Compound, Space group, Case, Theory, Energy of the first bright exciton [eV]
C5FeO5, No. 15, pressurized to 4 GPa, HSE06+BSE, 2.759